DFT results

| compound | symmetry | theory | remark | result |
|---|---|---|---|---|
| GaSe | C2/m | vdW-DF-cx | - | unit-cell volume (Z = 4) 187.8 Å³; volume per atom 23.47 Å³ |
| Rb$_2$CuBrCl$_2$I | Amm2 | r2SCAN | not the ground state | volume of the unit cell 505.6 Å³; number of atoms in the cell 14 |